At the r2SCAN level, W2C [P-31m] shows an energy of the highest-frequency phonon mode of 92 meV. At the r2SCAN+rVV10 level, U3PaRb4S12 [Im-3m] shows an electron effective mass of 4.70 m0. At the r2SCAN level, Mo6V5Ti [Immm] (remark: metallic, and in good metals electrons carry most of the heat) shows a B/G ratio of 4.83, a longitudinal elastic wave velocity (v_l) of 5.85 km/s, a transverse acoustic velocity of 2.36 km/s, a Debye-averaged speed of sound of 2.67 km/s, a Debye temperature T_D of 326 K and a κ_ph,min of 0.99 W/m·K. At the r2SCAN level, Zn6CuFe [P4/mmm] shows a N(E_F) of 0.31 per eV per atom. According to r2SCAN, ScYO3 [P63/mmc] has a linear pressure coefficient of E_g of 10.5 meV/GPa, a calculated band-gap deformation potential dE_g/d ln V of -1.73 eV, a calculated hydrostatic deformation potential of the lowest direct gap (dE/d ln V) of -1.73 eV and a bulk modulus B of 164 GPa. At the PBEsol+SOC level, a Ni2Co(0001) slab [P-3m1] (18.0 Å thick) shows a calculated bandgap energy of 0.00 eV. At the r2SCAN level, Ru3CaB2 [P6/mmm] shows a bare Drude plasma energy of 4.69 eV, a minimum unscreened plasma energy over polarizations of 3.75 eV, a position of the lowest plasmon resonance of 10.19 eV, a −ε_1/ε_2 at 633 nm of 0.35, a solar energy absorption of an opaque layer of 39 % and a T_vis of a 10 nm film of 40 %. According to rVV10, TiMo2WSe8 [P3m1] (+3.6% strain along [11-20], no Poisson relaxation) has an electronic density of states near the Fermi level (within about 0.4 eV) of 0.200 states/eV per atom, a strain energy of 12.04 meV/atom and a uniaxial stress (tension positive) of 4.744 GPa. At the r2SCAN+rVV10 level, W(110) [Im-3m]/CuInSe2(101) [I-42d] shows a shortest interatomic distance across the interface of 2.48 Å and an interfacial dipole shift of 0.02 eV. At the r2SCAN level, CaRh4Ge6 [I-42m] shows a minimum rhodium–germanium bond distance d_min of 2.39 Å and a minimum calcium–rhodium bond distance d_min of 3.06 Å. At the r2SCAN level, EuLaH5 [I41md] shows a L* value of 48, an a* (CIELAB colour) of 4, a b* value of -5 and a chroma C* of 6. At the HSE06 with spin–orbit coupling level, n-type carriers in SrAs2O6 [P63/mcm] shows a maximum power factor per unit relaxation time (PF/τ) at 300 K of 2.8 ×10¹⁰ W/(m K² s), a maximum power factor per unit relaxation time (PF/τ) at 600 K of 7.8 ×10¹⁰ W/(m K² s) and a maximum power factor per unit relaxation time (PF/τ) at 900 K of 14 ×10¹⁰ W/(m K² s). According to r2SCAN, GaLi3SiO5 [Pna21] has a square root of the per-axis mean-square displacement (MSD) of Li at 298 K of 0.103 Å, a square root of the per-axis mean-square displacement (MSD) of Ga at 298 K of 0.070 Å, a square root of the per-axis mean-square displacement (MSD) of Si at 298 K of 0.067 Å and a square root of the per-axis mean-square displacement (MSD) of O at 298 K of 0.082 Å. At the the study of doping limits (r2SCAN+rVV10, against HSE06's band edges) level, YLa3S6 [P21/m] shows a p-type Fermi level limit above E_v of 0.35 eV and an n-type doping limit below the CBM of -0.87 eV. According to r2SCAN+rVV10, TlUBr6 [Cc] has an average Bader volume of Tl of 32.4 Å3, an average Bader volume of U of 18.6 Å3 and an average Bader volume of Br of 38.2 Å3. According to r2SCAN with HSE06 band edges, a Ca-site vacancy in ordered Sr0.5Ca0.5F2 [R-3m] (remark: further charges may be stable) has a zero-phonon line for electron capture in charge state -1 of 5.50 eV, a reorganization energy for electron capture by the q = -1 defect of 2.81 eV, a mean phonon energy E_ph for capture of an electron by the -1 charge state of 48 meV, a lower limit of the Huang-Rhys parameter for electron capture at q = -1 of 58.1, a classical electron capture barrier ΔE_b (initial charge -1) of 0.65 eV and a luminescence peak if a centre of charge -1 captures an electron radiatively of 2.70 eV.